1. Ba<sub>3</sub>SrAu<sub>2</sub>O (Immm, no. 71): MACE-MPA-0 (machine-learned potential) (remark: doubtful: the cell and its end members may not have kept one structure) excess enthalpy over a mechanical mixture of I4/mmm Ba<sub>4</sub>Au<sub>2</sub>O and I4/mmm Sr<sub>4</sub>Au<sub>2</sub>O -20.48 meV per atom